Calculated properties

NH4BeF3 (space group P21/c) was studied in r2SCAN+rVV10 and r2SCAN, where its dimensionless Fröhlich coupling strength for electrons equals 4.76, its electron-polaron binding energy E_b equals 267 meV, its electron-polaron mass m_pol equals 2.1 mₑ and its mean polar LO phonon energy equals 52 meV.